Simulation summary

- tetragonal Li2CaSiS4 (I-42m): DFT-r2SCAN energy of formation -1.52 eV per atom
- Cs2LiRuCl6 (P-3m1): r2SCAN+rVV10 energy of formation -1.78 eV per atom
- tetragonal ScCuRhSi2 (scandium copper rhodium silicide) (I-4m2): DFT-HSE06 energy of formation -0.81 eV per atom
- monoclinic ordered HfS1.5Te0.5 (C2/m): r2SCAN-L (remark: doubtful: it includes the strain energy of another functional's geometry) energy of formation -1.57 eV per atom
- tetragonal V2CrIr2CuGa2 (P-4m2): DFT-PBEsol energy of formation -0.33 eV per atom
- monoclinic trizinc diborate: DFT-r2SCAN energy of formation -2.08 eV per atom
- Ca2ZnCdAs2 (P2/m): DFT-r2SCAN energy of formation -0.86 eV per atom
- trigonal TlLaI (thallium lanthanum iodide) (P-3m1): r2SCAN+rVV10 energy of formation -1.12 eV per atom
- tetragonal LuAgOTe (P4/nmm): DFT-r2SCAN energy of formation -1.95 eV per atom
- tetragonal intermetallic AlTa4W5 (P4/mmm): DFT-r2SCAN energy of formation -0.04 eV per atom
- monoclinic Cu2SnTaTe5 (copper tin tantalum telluride) (C2): r2SCAN+rVV10 energy of formation -0.21 eV per atom
- Zn7Ga (Fm-3m): DFT-r2SCAN energy of formation 0.05 eV per atom
- orthorhombic Zn2Pb2SSe2Te (Amm2): MACE-MPA-0 (machine-learned potential) energy of formation -0.44 eV per atom
- orthorhombic VCoGe (vanadium cobalt germanide) (Pnma): DFT-r2SCAN energy of formation -0.28 eV per atom
- tetragonal SrCaSi (strontium calcium silicide) (P4/nmm): DFT-r2SCAN energy of formation -0.49 eV per atom
- triclinic C13H20BrNO4 (P-1): r2SCAN+rVV10 energy of formation -0.31 eV per atom
- LaRhIrSb2 (P4/nmm): DFT-r2SCAN energy of formation -0.87 eV per atom
- CdS0.25Se0.75 (P63mc), random alloy: r2SCAN+rVV10 energy of formation -0.74 eV per atom
- hexagonal Pt2Ge (platinum germanide) (P63/mmc): RPA@r2SCAN energy of formation -0.21 eV per atom
- orthorhombic Bi4Se3O4 (Amm2): r2SCAN+rVV10 (remark: doubtful: it includes the strain energy of another functional's geometry) energy of formation -1.00 eV per atom
- tialite (dialuminium titanium pentaoxide): r2SCAN+rVV10 energy of formation -3.34 eV per atom [measured: formation enthalpy = -2625.5 kJ/mol (298 K)]
- NaAuHPS4 (P1): DFT-PBEsol energy of formation -0.39 eV per atom
- orthorhombic Rb2TiSeS2 (Cmcm): r2SCAN+rVV10 energy of formation -1.59 eV per atom
- orthorhombic Cu3Ga2P4 (copper gallium phosphide) (Amm2): r2SCAN+rVV10 energy of formation -0.27 eV per atom